- Cu4Ge2Te3Se3 [P1, triclinic]: MACE-MPA-0 (machine-learned potential) unit cell volume 299.9 Å³, number of formula units Z 1
- indium [I4/mmm, tetragonal]: r²SCAN unit cell volume 52.56 Å³, number of atoms in the cell 2
- AlBP2 [P-3m1, trigonal]: rVV10 unit cell volume 114.3 Å³, number of atoms in the cell 8
- KNa2TlCl4 (potassium sodium thallium chloride) [P2/m, monoclinic]: PET-OMat-S+D3(BJ) (machine-learned potential) unit cell volume (8 atoms) 212.0 Å³
- bcc gold: r²SCAN unit cell volume (2 atoms) 35.34 Å³
- ScZrFeSi2 (scandium zirconium iron silicide) [C2/m, monoclinic]: HSE06 unit cell volume 315.9 Å³, number of atoms in the cell 20
- CdSb2O4 [P21/m, monoclinic]: r²SCAN+rVV10 unit cell volume (Z = 2) 222.7 Å³
- CaAcIn [P63/mmc]: r²SCAN unit cell volume (6 atoms) 210.2 Å³
- AlNbO4 [F-43m]: HSE06 unit cell volume 561.3 Å³, number of atoms in the cell 24
- intermetallic OsPt5 [Cmmm, orthorhombic]: PBEsol unit cell volume 178.0 Å³, number of formula units Z 2
- intermetallic FeCo2Al4 [I4/mmm, tetragonal]: r²SCAN unit cell volume (Z = 2) 182.7 Å³
- Ga3AlPAs3 [P3m1, trigonal]: GFN1-xTB (tight binding) unit cell volume (8 atoms) 184.0 Å³, volume per atom 23.00 Å³